Simulation summary

Formula	Space group	Case	Method	Electronic heat capacity coefficient γ [mJ/(mol K²)]
Mn₂SiGe	P2₁	-	PBEsol+DMFT	27.068
Co₇Pt	Fm3̄m	-	PBEsol+DMFT	145.28
TiNbPt₂Si₂	Pmc2₁	1 + 1 superlattice	PBEsol+DMFT	11.538
Ca2RhAl	R3m	-	PBEsol+DMFT	6.512